First-principles data

| crystal | space group | theory | result |
|---|---|---|---|
| Nb2Ni4Al3Ge3 | I4/mmm | r2SCAN+rVV10 | volume of the conventional unit cell 319.5 Å³; number of formula units Z 2 |
| HfZr$_6$Se$_8$ | Fm$\bar{3}$m, cubic | r²SCAN | volume of the conventional unit cell (Z = 4) 1280 Å³ |
| Ni2RhPd | P4/mmm | r²SCAN | volume of the conventional unit cell (4 atoms) 50.64 Å³ |
| ZnGa$_2$SnN$_4$ | I$\bar{4}$2m, tetragonal | PET-OMat-S (machine-learned potential) | volume of the conventional unit cell 204.9 Å³; number of atoms in the cell 16 |